CsLi2Bi in Pmmn; SevenNet-0 (machine-learned potential); unit cell volume 267.8 Å³; number of atoms in the cell 8
Cu6ZnGa2 in C2/m; r2SCAN meta-GGA; unit cell volume 222.1 Å³; number of atoms in the cell 18
Nb2CoIr in Pmn2_1; MACE-MPA-0 (machine-learned potential) (remark: doubtful: it relaxed to a cell whose proportions differ from the given one's by over 8%); unit cell volume 126.1 Å³; number of atoms in the cell 8
Ru3Pt in Pm-3m; MS-B86bl; unit cell volume 55.11 Å³; number of formula units Z 1
InAl5As3Sb3 in P3m1; HSE06 hybrid DFT; unit cell volume (12 atoms) 324.0 Å³; volume per atom 27.00 Å³
TiPtZnIn in F-43m; MACE-MPA-0 (machine-learned potential); unit cell volume 266.9 Å³; number of formula units Z 4
TaMo7W in Imm2; EAM (force field); unit cell volume 286.0 Å³; number of formula units Z 2
AlPb in P4/mmm; DFT (PBE); unit cell volume 50.44 Å³; number of formula units Z 1
MgAsTe in Pmn2_1; r2SCAN meta-GGA; unit cell volume 154.7 Å³; number of formula units Z 2; volume per atom 25.79 Å³
LaAuBi2 in P4/nmm; rev-vdW-DF2; unit cell volume 222.4 Å³; number of formula units Z 2
Gd2(SO4)3 in R-3c; r2SCAN meta-GGA; unit cell volume (hexagonal axes, Z = 6) 1809 Å³; volume per atom 17.74 Å³
InGeSbTe4 in Pnma; r2SCAN meta-GGA; unit cell volume (Z = 4) 924.8 Å³; volume per atom 33.03 Å³
ScPd2In2 in P-3m1; r2SCAN meta-GGA; unit cell volume (5 atoms) 99.55 Å³; volume per atom 19.91 Å³
Ru2PdNiGe4 in Pm; HSE12; unit cell volume (8 atoms) 116.1 Å³
CoNi2P in Pnma; r2SCAN+rVV10; unit cell volume 173.9 Å³; number of atoms in the cell 16; volume per atom 10.87 Å³
LuMo2O6 in Pna2_1; r2SCAN+U; unit cell volume (36 atoms) 423.7 Å³
Ba2GeO4 (dibarium germanate) in Pnma; rigid-ion Morse (force field); unit cell volume 491.0 Å³; number of formula units Z 4
Bi15InV16O64 in I-4m2; DFT (PBEsol); unit cell volume (192 atoms) 2707 Å³
NbW in R-3m; r2SCAN meta-GGA; unit cell volume (hexagonal axes) 104.1 Å³; number of formula units Z 3; volume per atom 17.35 Å³
rhombohedral silver tantalate in R3c; MACE-MPA-0 (machine-learned potential); unit cell volume (hexagonal axes, 30 atoms) 375.2 Å³
Ca2Sn (dicalcium stannide) in P6_3/mmc; r2SCAN meta-GGA; unit cell volume 180.1 Å³; number of atoms in the cell 6
Cd3Ga3Bi3SeS2 in Cm; r2SCAN meta-GGA; unit cell volume (24 atoms) 700.9 Å³; volume per atom 29.21 Å³
ThSnS3 in P21/m; MACE-MPA-0 (machine-learned potential); unit cell volume 250.1 Å³; number of formula units Z 2
ZrSe2 (zirconium(IV) selenide) in P-3m1; r2SCAN+rVV10; unit cell volume (Z = 1) 77.06 Å³
CaCu4In in F-43m; r2SCAN meta-GGA; unit cell volume 371.8 Å³; number of atoms in the cell 24; volume per atom 15.49 Å³
SrInClBr2 in P2_1/m; r2SCAN meta-GGA; unit cell volume (10 atoms) 345.2 Å³
Na2MgZnAs2 in P-4m2; HSE06 hybrid DFT; unit cell volume 131.1 Å³; number of formula units Z 1; volume per atom 21.85 Å³
TaTiSi4 in P2/c; r2SCAN meta-GGA; unit cell volume (12 atoms) 170.3 Å³
Ba3Cd2Bi3 in P-4m2; DFT (PBE); unit cell volume 317.8 Å³; number of atoms in the cell 8
HfTeO4 in Cmmm; MACE-MPA-0+D3(BJ) (machine-learned potential); unit cell volume 161.7 Å³; number of formula units Z 2
YCoGe2 in Cmcm; r2SCAN meta-GGA; unit cell volume 280.2 Å³; number of formula units Z 4
Mo2P3As in Cm; DFT (PBEsol); unit cell volume (12 atoms) 178.9 Å³; volume per atom 14.90 Å³